DFT results

When half-Heusler YNiBi (space group F-43m) is calculated with HSE06 + spin-orbit coupling, the thermoelectric power of the undoped crystal at 300 K is 52 uV/K, the thermoelectric power of the undoped crystal at 600 K is 1 uV/K and the thermoelectric power of the undoped crystal at 900 K is -17 uV/K.
When trigonal Ga$_{2}$PtPd$_{3}$La$_{2}$ (space group P3m1, trigonal) is calculated with r²SCAN, the K$_{0}$ is 96 GPa.
We ran r2SCAN+rVV10 with HSE06 band edges on V$_{Ti}$ in ilmenite-type SnTiO$_{3}$ (remark: further charges may be stable) and found that its (-3/-4) defect level above the top of the valence band is 0.23 eV and its (-3/-4) defect level below the bottom of the conduction band is 1.66 eV.
When monoclinic AlAu$_{3}$Ba$_{3}$ (space group C2/m, monoclinic) is calculated with r²SCAN, the ρλ along the worst axis is 50.3 ×10⁻¹⁶ Ω m².
When orthorhombic Sn$_{3}$Ti$_{2}$O$_{10}$ (space group Cmmm, orthorhombic) is calculated with r²SCAN, the magnetic moment is 0.00 μB per atom.
We ran HSE06+D3 on rhombohedral SbAsTe$_{3}$ (space group R3m, rhombohedral) (remark: without spin-orbit coupling) and found that its computed energy band gap is 0.25 eV.
We ran r2SCAN+U on SmCo(SeO3)2Cl (space group P-1) and found that its electron DOS effective mass is 13 mₑ, its effective conduction band density of states (300 K) is 1.2e+21 cm⁻³, its energy difference from the first conduction band to the next with the same spin is 0.05 eV, its E$_{CBM}$(opposite spin) − E$_{CBM}$ is 0.16 eV, its valence-band hole effective mass is 44 mₑ and its DOS effective mass m*$_{DOS}$ (holes) is 11 mₑ.
We ran rMS-RPBEl on HfNi2B2 (space group I4/mmm) and found that its electronic density of states near the Fermi level (within about 0.2 eV) is 0.519 states/eV per atom.
When layered CrLiO$_{2}$ (calculated at 300 K) is calculated with r2SCAN+U, the median mean free path of heat carriers is 18 nm, the median phonon group velocity (heat-carrying modes) is 4.7 km s⁻¹ and the τ$_{median}$ of heat-conducting phonons is 3.5 ps.
When rhombohedral ZnCdMg$_{2}$Te$_{4}$ (space group R3m, rhombohedral) is calculated with r²SCAN, the lowest q = 0 optical phonon frequency ν$_{opt}$ (minus sign if imaginary) is 25.53 cm⁻¹.
When Ba$_{2}$MgWO$_{6}$(111) [Fm$\bar{3}$m]/MoSe$_{2}$(0001) [P6$_{3}$/mmc] is calculated with r2SCAN+rVV10 with HSE06 band edges, the valence band offset of Ba$_{2}$MgWO$_{6}$ with respect to MoSe$_{2}$ is 0.0130 eV and the conduction band offset of Ba$_{2}$MgWO$_{6}$ with respect to MoSe$_{2}$ is 2.90 eV.
We ran rVV10 on triclinic C$_{6}$H$_{2}$B$_{2}$Cl$_{2}$O$_{4}$ (space group P$\bar{1}$, triclinic) (at 2 GPa) and found that its lowest q = 0 optical phonon frequency ν$_{opt}$ (minus sign if imaginary) is 81.65 cm⁻¹.
We ran r²SCAN on monoclinic Er$_{3}$SmS$_{6}$ (space group P2$_{1}$/m, monoclinic) (calculated at 300 K) and found that its frequency at 50% cumulative lattice thermal conductivity is 43 cm⁻¹ and its frequency at 90% cumulative lattice thermal conductivity is 100 cm⁻¹.
We ran rVV10 on stibnite Sb$_{2}$S$_{3}$ (-1% strain applied along the [001] axis) and found that its total energy per atom referenced to zero strain is 0.314 meV per atom and its uniaxial stress σ (positive in tension) is -0.399 GPa.
When the (11-20) surface of Bi6UO12 (space group R-3) is calculated with the study of adsorption in HSE06 (starting from r2SCAN's structures), the hybrid-DFT (HSE06) adsorption energy for *H is -0.73 eV.
When tetragonal Pd$_{2}$Mg$_{4}$La (space group P4$_{2}$/mnm, tetragonal) is calculated with r²SCAN, the density of states at the Fermi level is 0.50 per eV per atom.